RuAsTe (P21/c, monoclinic) by r2SCAN → conventional cell volume 239.2 Å³, number of formula units Z 4
tungsten vanadium oxide (WVO4) (Cmmm, orthorhombic) by PBE → conventional cell volume 126.9 Å³, number of formula units Z 2
B1 RbBr by PBEsol → conventional cell volume 321.1 Å³, number of atoms in the cell 8, volume per atom 40.13 Å³
ZnSnO3 (R32) by rigid-ion Morse (force field) → conventional cell volume (hexagonal axes, Z = 6) 334.3 Å³, volume per atom 11.14 Å³
Rb4Ba6Ni5Ir5O30 (R-3m, rhombohedral) by r2SCAN → conventional cell volume (hexagonal axes, 150 atoms) 2072 Å³
PbCdSeTe (R3m, rhombohedral) by PBEsol → conventional cell volume (hexagonal axes) 329.1 Å³, number of formula units Z 3, volume per atom 27.42 Å³
yttrium nickel fluoride (YNiF7) (P312, trigonal) by r²SCAN+U → conventional cell volume (Z = 1) 128.4 Å³
SnGeSe4 (P2/m, monoclinic) by vdW-DF-cx → conventional cell volume 150.6 Å³, number of formula units Z 1
CaInSbSe (R3m) by PBEsol → conventional cell volume (hexagonal axes) 421.9 Å³, number of atoms in the cell 12, volume per atom 35.16 Å³
CdHg2TeSSe (P21, monoclinic) by GAM → conventional cell volume (12 atoms) 394.6 Å³
yttrium iron iridium silicide (Y4Fe3IrSi4) (P-4m2, tetragonal) by r2SCAN → conventional cell volume 219.4 Å³, number of formula units Z 1
TaPd2Au (I4/mmm) by SCAN+rVV10 → conventional cell volume 123.2 Å³, number of formula units Z 2
SrGa (Pm-3m) by LDA → conventional cell volume 53.50 Å³, number of atoms in the cell 2
LaSO (Cmce, orthorhombic) by PBE → conventional cell volume 473.2 Å³, number of atoms in the cell 24, volume per atom 19.72 Å³
Sn2HfSiO6 (R3, rhombohedral) by r²SCAN+rVV10 → conventional cell volume (hexagonal axes, Z = 3) 454.1 Å³, volume per atom 15.14 Å³
In3AlAs2Sb2 (P3m1, trigonal) by PBEsol → conventional cell volume 238.9 Å³, number of formula units Z 1, volume per atom 29.86 Å³